| crystal | space group | method | result |
|---|---|---|---|
| Ta2Ni2In | P4/mbm, No. 127 | r²SCAN | unit cell volume (Z = 2) 153.1 Å³; volume per atom 15.31 Å³ |
| Ca4Li5Al3 | P2/m, No. 10 | GGA-PBEsol | volume of the conventional unit cell 278.5 Å³; number of formula units Z 1 |
| Na2Sr3Cl8 | C2/m, No. 12 | r2SCAN+rVV10 | cell volume 796.9 Å³; number of atoms in the cell 26; volume per atom 30.65 Å³ |
| GeTiO3 | P4mm | optB88-vdW | unit cell volume 64.73 Å³; number of atoms in the cell 5 |
| AcRhH6 | R-3m, No. 166 | revTPSS | cell volume V (hexagonal axes, 24 atoms) 235.0 Å³ |
| Li4MgBi3 | I4/mmm | r²SCAN | cell volume V 366.7 Å³; number of formula units Z 2 |
| Ga7P6Sb | R3m, No. 160 | GFN1-xTB (tight binding) | volume of the unit cell (hexagonal axes) 980.6 Å³; number of atoms in the cell 42 |
| Sn2GeTe6 | P-3m1, No. 164 | LDA | volume of the unit cell 254.1 Å³; number of atoms in the cell 9 |
| Sn3GeO4 | Cm | LDA | unit cell volume 256.2 Å³; number of atoms in the cell 16; volume per atom 16.01 Å³ |
| SrMgSi | P4/nmm, No. 129 | vdW-DF-cx | cell volume V 152.3 Å³; number of atoms in the cell 6 |
| åkermanite-type Sr2CoSi2O7 | - | r2SCAN+U | volume of the unit cell (24 atoms) 333.6 Å³; volume per atom 13.90 Å³ |
| NaCl-type BaO | - | r²SCAN | unit-cell volume 172.9 Å³; number of formula units Z 4; volume per atom 21.61 Å³ |
| Pd5PtCu6 | Cmmm, No. 65 | r²SCAN | cell volume V 318.0 Å³; number of atoms in the cell 24 |
| Pd4Si3Ge | Pm, No. 6 | PET-MAD-S 1.6 (machine-learned potential) | conventional cell volume 120.9 Å³; number of atoms in the cell 8 |
| In5AlSb6 | P3m1, No. 156 | r²SCAN | cell volume 410.3 Å³; number of atoms in the cell 12 |
| IrRhCu2 | P4mm, No. 99 | revTPSS | conventional cell volume 50.71 Å³; number of formula units Z 1; volume per atom 12.68 Å³ |